- CsTe₄ in P2₁/c, No. 14: r²SCAN+rVV10 atomic volume 40.5 Å³/atom